{"compound": "Ag₂Au₆GeSb", "space_group": "C2", "method": "DFT (PBEsol)", "unit cell volume [Å³]": 354.4, "number of atoms in the cell": 20}
{"compound": "AlGa₂Na₃O₆", "space_group": "C2/m", "method": "DFT (PBEsol)", "unit cell volume [Å³]": 240.7, "number of formula units Z": 2, "volume per atom [Å³]": 10.03}
{"compound": "Ag₂AlCu₂InTi₂", "space_group": "P-4m2", "method": "r2SCAN meta-GGA", "unit cell volume [Å³]": 125.8, "number of formula units Z": 1}
{"compound": "IrO₄Rh", "space_group": "P-42₁m", "method": "r2SCAN meta-GGA", "unit cell volume (12 atoms) [Å³]": 125.9}
{"compound": "Cu4Cd2HfSnS8", "space_group": "Amm2", "method": "MACE-MPA-0 (machine-learned potential)", "unit cell volume [Å³]": 695.1, "number of formula units Z": 2}
{"compound": "CuO₂Sn", "space_group": "P4mm", "method": "DFT-LDA", "unit cell volume [Å³]": 58.21, "number of atoms in the cell": 4}
{"compound": "Ag₂Ru₅", "space_group": "I4/mmm", "method": "DFT (PBEsol)", "unit cell volume [Å³]": 200.0, "number of atoms in the cell": 14}
{"compound": "CaRu₂Sb₂", "space_group": "I4/mmm", "method": "PET-OMat-S (machine-learned potential)", "unit cell volume [Å³]": 222.2, "number of atoms in the cell": 10}
{"compound": "GeSb₂Ti₅", "space_group": "I4/mcm", "method": "r2SCAN meta-GGA", "unit cell volume (32 atoms) [Å³]": 561.3}
{"compound": "Co₃Fe₂Pt₃", "space_group": "R-3m", "method": "SevenNet-0 (machine-learned potential)", "unit cell volume (hexagonal axes, Z = 3) [Å³]": 312.8}
{"compound": "tantalum metal (Ta)", "space_group": "Pm-3n", "method": "EAM (force field)", "unit cell volume (8 atoms) [Å³]": 146.6}
{"compound": "MoReIrGe", "space_group": "F-43m", "method": "OFR2", "unit cell volume [Å³]": 235.0, "number of atoms in the cell": 16}
{"compound": "AsNiO₅V", "space_group": "C2/c", "method": "r²SCAN+U", "unit cell volume (Z = 4) [Å³]": 373.8, "volume per atom [Å³]": 11.68}
{"compound": "Sr2AuSb", "space_group": "Fm-3m", "method": "r2SCAN meta-GGA", "unit cell volume [Å³]": 489.7, "number of atoms in the cell": 16, "volume per atom [Å³]": 30.61}
{"compound": "SbTe", "space_group": "Fm-3m", "method": "PET-OMAD-S (machine-learned potential)", "unit cell volume [Å³]": 240.8, "number of formula units Z": 4, "volume per atom [Å³]": 30.10}
{"compound": "EuFS₂Sb", "space_group": "P4/nmm", "method": "r²SCAN+rVV10", "unit cell volume (Z = 2) [Å³]": 207.6}
{"compound": "Ag₄O₅W", "space_group": "P42₁2", "method": "r2SCAN meta-GGA", "unit cell volume (20 atoms) [Å³]": 300.2, "volume per atom [Å³]": 15.01}
{"compound": "Ge₂H₆KTl", "space_group": "Pm", "method": "DFT-LDA", "unit cell volume (Z = 1) [Å³]": 145.1}
{"compound": "PZT 50/50 (Pb₂ZrTiO₆)", "space_group": "Pmm2", "method": "DFT (PBE)", "unit cell volume [Å³]": 143.4, "number of atoms in the cell": 10}
{"compound": "Al₂CdSe₂Te₂", "space_group": "C2", "method": "HSE06 hybrid DFT", "unit cell volume [Å³]": 414.3, "number of atoms in the cell": 14}
{"compound": "CrO(PO4)", "space_group": "Pnma", "method": "r²SCAN+U+rVV10", "unit cell volume (Z = 4) [Å³]": 322.8, "volume per atom [Å³]": 11.53}
{"compound": "CoFe", "space_group": "C2/m", "method": "MEAM (force field)", "unit cell volume [Å³]": 92.06, "number of atoms in the cell": 8}
{"compound": "PtTe", "space_group": "P4₂/mmc", "method": "r2SCAN meta-GGA", "unit cell volume [Å³]": 106.3, "number of atoms in the cell": 4, "volume per atom [Å³]": 26.58}
{"compound": "C₁₅H₁₄CuIN₆O₂", "space_group": "P-1", "method": "r²SCAN+rVV10", "unit cell volume [Å³]": 818.2, "number of formula units Z": 2, "volume per atom [Å³]": 10.49}